DFT results

CaZnOSe (P63mc), electrons; HSE06+SOC; peak relaxation-time-normalized power factor at 300 K: 1.9 ×10¹⁰ W/(m K² s); peak relaxation-time-normalized power factor at 600 K: 5.3 ×10¹⁰ W/(m K² s); peak relaxation-time-normalized power factor at 900 K: 9.5 ×10¹⁰ W/(m K² s)
Be2GeSiAs4 (I-4), hole-type charge carriers; r²SCAN+SOC (remark: The undoped crystal's own electrons and holes change the coefficient by 10 μV/K or more up to 10¹⁸ per cm³ at 900 K, and the second set's often at heavier doping and lower temperature too. Those values hang on the gap, and on giving electrons and holes the same relaxation time. r2SCAN usually makes a gap too narrow. HSE06 gives these bands a gap of 1.15 eV); peak relaxation-time-normalized power factor at 300 K: 8.5 ×10¹⁰ W/(m K² s); peak relaxation-time-normalized power factor at 600 K: 31 ×10¹⁰ W/(m K² s); peak relaxation-time-normalized power factor at 900 K: 61 ×10¹⁰ W/(m K² s)
Sr2CaAs2 (Ibam), electrons; r²SCAN+SOC; (S²σ/τ)_max at T = 300 K subject to abs(S) ≥ 100 μV/K: 8.4 ×10¹⁰ W/(m K² s)
wurtzite AlP (P63mc), n-type carriers; r²SCAN+SOC; (S²σ/τ)_max at T = 300 K subject to abs(S) ≥ 100 μV/K: 24 ×10¹⁰ W/(m K² s)
yttrium rhodium carbide YRh3C (Pm-3m), n-type carriers; r²SCAN+SOC (remark: The undoped crystal's own electrons and holes change the coefficient by 10 μV/K or more up to 10²¹ per cm³ at 300 K, up to 10²¹ at 600 K and up to 10²¹ at 900 K, and the second set's often at heavier doping and lower temperature too. Those values hang on the overlap, and on giving electrons and holes the same relaxation time. r2SCAN can close a real gap. HSE06 gives these bands no gap); peak relaxation-time-normalized power factor at 300 K: 1.3 ×10¹⁰ W/(m K² s); peak relaxation-time-normalized power factor at 600 K: 4.7 ×10¹⁰ W/(m K² s); peak relaxation-time-normalized power factor at 900 K: 7.5 ×10¹⁰ W/(m K² s)
Ag3Co(CN)6 (P-31m), n-type carriers; r²SCAN+SOC; peak relaxation-time-normalized power factor at 300 K: 19 ×10¹⁰ W/(m K² s); peak relaxation-time-normalized power factor at 600 K: 36 ×10¹⁰ W/(m K² s); peak relaxation-time-normalized power factor at 900 K: 40 ×10¹⁰ W/(m K² s)
Zn2SnSiN4 (Pmn21), hole-type charge carriers; r²SCAN+SOC; peak relaxation-time-normalized power factor at 300 K: 14 ×10¹⁰ W/(m K² s); peak relaxation-time-normalized power factor at 600 K: 33 ×10¹⁰ W/(m K² s); peak relaxation-time-normalized power factor at 900 K: 48 ×10¹⁰ W/(m K² s)
Cd2Si2AsP3 (C2), holes; r²SCAN+SOC; (S²σ/τ)_max at T = 300 K subject to abs(S) ≥ 100 μV/K: 21 ×10¹⁰ W/(m K² s)
CoGeS (P21/c), hole-type charge carriers; r²SCAN+SOC (remark: The undoped crystal's own electrons and holes change the coefficient by 10 μV/K or more up to 10¹⁸ per cm³ at 300 K, up to 10²⁰ at 600 K and up to 10²⁰ at 900 K, and the second set's often at heavier doping and lower temperature too. Those values hang on the gap, and on giving electrons and holes the same relaxation time. r2SCAN usually makes a gap too narrow. HSE06 gives these bands a gap of 0.39 eV); peak relaxation-time-normalized power factor at 300 K: 13 ×10¹⁰ W/(m K² s); peak relaxation-time-normalized power factor at 600 K: 35 ×10¹⁰ W/(m K² s); peak relaxation-time-normalized power factor at 900 K: 49 ×10¹⁰ W/(m K² s)
CuAl3As2Se2 (P-4m2), hole-type charge carriers; r²SCAN+SOC (remark: The undoped crystal's own electrons and holes change the coefficient by 10 μV/K or more up to 10¹⁸ per cm³ at 900 K, and the second set's often at heavier doping and lower temperature too. Those values hang on the gap, and on giving electrons and holes the same relaxation time. r2SCAN usually makes a gap too narrow. HSE06 gives these bands a gap of 1.97 eV); peak relaxation-time-normalized power factor at 300 K: 15 ×10¹⁰ W/(m K² s); peak relaxation-time-normalized power factor at 600 K: 34 ×10¹⁰ W/(m K² s); peak relaxation-time-normalized power factor at 900 K: 46 ×10¹⁰ W/(m K² s)
strontium silver silicide SrAg2Si2 (I4/mmm), n-type carriers; r²SCAN+SOC (remark: The undoped crystal's own electrons and holes change the coefficient by 10 μV/K or more up to 10²¹ per cm³ at 300 K, up to 10²¹ at 600 K and up to 10²¹ at 900 K, and the second set's often at heavier doping and lower temperature too. Those values, of which some even have their sign reversed, hang on the overlap, and on giving electrons and holes the same relaxation time. r2SCAN can close a real gap); peak relaxation-time-normalized power factor at 300 K: 0.0084 ×10¹⁰ W/(m K² s); peak relaxation-time-normalized power factor at 600 K: 0.00042 ×10¹⁰ W/(m K² s)
Ba3CaBi2O9 (P-3m1), electrons; HSE06+SOC; peak relaxation-time-normalized power factor at 300 K: 2.1 ×10¹⁰ W/(m K² s); peak relaxation-time-normalized power factor at 600 K: 5.7 ×10¹⁰ W/(m K² s); peak relaxation-time-normalized power factor at 900 K: 10 ×10¹⁰ W/(m K² s)